Calculated properties

optB86b-vdW predicts that CaCu5-type LaNi5 (space group P6/mmm) has a conventional cell volume (Z = 1) of 84.09 Å³ and a volume per atom of 14.02 Å³. PBEsol gives RhCoYB2C (space group I-4m2) a conventional cell volume (Z = 2) of 134.9 Å³ and a volume per atom of 11.24 Å³. PBE gives B2 RuAl (space group Pm-3m) a conventional cell volume of 27.09 Å³ and a number of atoms in the cell of 2. r2SCAN predicts that W3Ag (space group Fm-3m) has a conventional cell volume of 259.9 Å³ and a number of atoms in the cell of 16. r2SCAN predicts that Al3Sc2Gd3O12 garnet has a conventional cell volume of 1920 Å³ and a number of atoms in the cell of 160. revPBE predicts that CrCl3 (space group C2/m) (remark: it relaxed far from the starting structure) has a conventional cell volume of 521.6 Å³ and a number of formula units Z of 4. r²SCAN+rVV10 predicts that Pt2CuSe4 (space group Fd-3m) has a conventional cell volume of 1135 Å³ and a number of formula units Z of 8. PBEsol predicts that La3SbAs2 (space group Immm) has a conventional cell volume of 362.1 Å³ and a number of formula units Z of 2. r2SCAN gives CuCaSrN (space group Cmcm) a conventional cell volume (16 atoms) of 341.9 Å³. r2SCAN predicts that Zr5C4O (space group R-3m) has a conventional cell volume (hexagonal axes, 30 atoms) of 388.3 Å³ and a volume per atom of 12.94 Å³. PBE+D3 gives ordered Mg0.5Zn0.5O (space group R3m) a conventional cell volume (hexagonal axes) of 144.7 Å³ and a number of atoms in the cell of 12. r2SCAN predicts that AuSi7P16O56 (space group P-1) has a conventional cell volume of 933.6 Å³, a number of formula units Z of 1 and a volume per atom of 11.67 Å³.